{"formula": "gallium tungsten nitride Ga2WN4", "sg": "P3m1", "xc": "r²SCAN", "cell volume (Z = 11) [Å³]": 809.3, "volume per atom [Å³]": 10.51}
{"formula": "perovskite RbMnF3", "xc": "PBEsol", "cell volume (Z = 1) [Å³]": 74.50}
{"formula": "Sn2PtS4Se2", "sg": "C2/m", "xc": "PET-OMat-S+D3(BJ) (machine-learned potential)", "cell volume (Z = 2) [Å³]": 395.8, "volume per atom [Å³]": 21.99}
{"formula": "radium oxide RaO", "sg": "P6_3/mmc", "xc": "PET-MAD-S 1.6+D3(BJ) (machine-learned potential)", "cell volume [Å³]": 89.38, "number of formula units Z": 2}
{"formula": "Au6Sn5 intermetallic", "sg": "C2/c", "xc": "r²SCAN", "cell volume [Å³]": 996.0, "number of atoms in the cell": 44}
{"formula": "RuCo2Pd intermetallic", "sg": "P4/mmm", "xc": "PBEsol", "remark": "doubtful", "cell volume (4 atoms) [Å³]": 49.56}
{"formula": "indium gallium fluoride InGaF6", "sg": "R-3", "xc": "PET-MAD-S 1.6 (machine-learned potential)", "cell volume (hexagonal axes) [Å³]": 308.8, "number of formula units Z": 3, "volume per atom [Å³]": 12.87}
{"formula": "FeNi2MgN", "sg": "P4/mmm", "xc": "SevenNet-l3i5 (machine-learned potential)", "cell volume (5 atoms) [Å³]": 55.87, "volume per atom [Å³]": 11.17}
{"formula": "rubidium cadmium titanium selenide Rb2CdTiSe4", "sg": "Fddd", "xc": "r²SCAN", "cell volume (Z = 8) [Å³]": 2146}
{"formula": "Ta3Mn8Al5 intermetallic", "sg": "P4/mmm", "xc": "r²SCAN", "cell volume [Å³]": 232.2, "number of formula units Z": 1}
{"formula": "IrSn4 intermetallic", "sg": "Ccce", "xc": "PBEsol", "cell volume (Z = 4) [Å³]": 455.0}
{"formula": "KPtPS4", "sg": "I4/mcm", "xc": "r²SCAN+rVV10", "cell volume [Å³]": 740.6, "number of formula units Z": 4}
{"formula": "Pr3Au3Bi4 intermetallic", "sg": "I-43d", "xc": "r²SCAN+rVV10", "cell volume [Å³]": 1080, "number of formula units Z": 4}
{"formula": "barium silver chromium telluride BaAgCrTe3", "sg": "P2_1/m", "xc": "r²SCAN+rVV10", "cell volume (12 atoms) [Å³]": 345.1}
{"formula": "Tl2RuW3O12", "sg": "C2/m", "xc": "r²SCAN", "cell volume (Z = 2) [Å³]": 539.6}
{"formula": "Si3N", "sg": "P6_322", "xc": "HSE06", "cell volume (8 atoms) [Å³]": 96.40}